{"formula": "TlGaSTe", "sg": "P3m1", "case": "+2% biaxial strain in the (0001) plane", "xc": "r²SCAN+D4", "average DOS within approximately ±0.2 eV of the Fermi level [states/eV per atom]": 0.069}
{"formula": "Cu₂CoO₄", "sg": "Fd-3m, #227", "xc": "r²SCAN+U", "average Cu Bader charge [e]": 1.41, "average Co Bader charge [e]": 1.42, "average O Bader charge [e]": -1.06}
{"formula": "Pt₄Al", "sg": "I4/m, #87", "case": "(101) surface", "xc": "r2SCAN", "WF [eV]": 5.00}
{"formula": "Sc₂PBi", "sg": "P6₃/mmc, #194", "case": "pressure: 1.5 GPa", "xc": "SevenNet-0 (machine-learned potential)", "frequency of the lowest Γ-point optical mode (negative values denote imaginary frequencies) [cm-1]": 47.75}
{"formula": "Ba₃MnSn₂O₉", "sg": "P-3m1, #164", "case": "recoil-free γ-ray resonance absorption by tin-119", "xc": "r2SCAN", "Sn Mössbauer isomer shift with respect to CaSnO₃ or SnO₂ [mm/s]": 0.07, "ΔEQ(Sn) [mm/s]": 0.02, "tin electric field gradient (Vzz) [×10²¹ V/m²]": -0.28, "tin electric field gradient (EFG) asymmetry parameter": 0.02}
{"formula": "SrY₂Se₄", "sg": "Pnma, #62", "xc": "r²SCAN+rVV10", "modulus of elasticity in shear [GPa]": 29.1, "elastic modulus (E) [GPa]": 74.4, "Poisson ratio": 0.28, "density [g/cm3]": 5.01, "K [GPa]": 55.7, "universal elastic anisotropy (AU)": 0.22, "experiment": "density 5 g/cm³ (CaFe2O4 type, X-ray density)"}
{"formula": "ScZrRuFe", "sg": "F-43m", "case": "-1.5% biaxial strain in the (001) plane", "xc": "PET-OMat-S (machine-learned potential)", "frequency of the lowest Γ-point optical mode (negative values denote imaginary frequencies) [cm-1]": 175.2}
{"formula": "Co2Al9", "sg": "P21/c", "xc": "r2SCAN", "Co 3d electron count per atom (filled states)": 8.1, "normalized first moment of the occupied Co 3d projected density of states about EF [eV]": -2.14, "Al 3p electron count per atom (filled states)": 2.1, "normalized first moment of the occupied Al 3p projected density of states about EF [eV]": -4.20}
{"formula": "Zr₃TeCl₇", "sg": "P3m1, #156", "case": "(11-20) surface", "xc": "the study of adsorption in HSE06+D4 (starting from r²SCAN+rVV10's structures)", "HSE06-D4 adsorption energy of CO [eV]": -0.90}
{"formula": "HfTiTa₁₄", "sg": "Cmmm, #65", "xc": "r2SCAN", "real dielectric function ε1(633 nm)": -6.1, "absorptive part ε2 of the complex permittivity for 633 nm light": 6.5}
{"formula": "LaCrOS₂", "sg": "Pnma, #62", "case": "at T = 300 K", "xc": "r2SCAN", "third-order anharmonic force in classically sampled thermal configurations as a percent of the harmonic force": 14, "Γ_4ph as a percentage of Γ_total for heat-carrying phonons": 4, "percent of lattice heat conduction due to interband phonon tunneling": 2}
{"formula": "rhombohedral titanium trifluoride", "xc": "vdW-DF3-opt2", "spin moment at the Ti site [Bohr magnetons]": 0.71}
{"formula": "Y₄C₃", "sg": "I-43d, #220", "xc": "r2SCAN", "theoretical bandgap energy [eV]": 0.80}
{"formula": "MnCu₂SO₆", "sg": "R3, #146", "xc": "AM05", "remark": "doubtful", "average DOS within approximately ±0.2 eV of the Fermi level [states/eV per atom]": 0.349, "spin polarization around the Fermi energy [%]": 87.92, "largest atomic spin magnetic moment [Bohr magnetons]": 4.139}
{"formula": "Mn₂Pd₄GaSb", "sg": "P4/mmm, #123", "xc": "r2SCAN", "volume [Å³/atom]": 15.6}
{"formula": "CoCl₂·H₂O", "sg": "Pna2₁, #33", "xc": "r²SCAN+U+rVV10", "hole effective mass along c [m₀]": 0.51, "a-axis hole effective mass [m₀]": 36}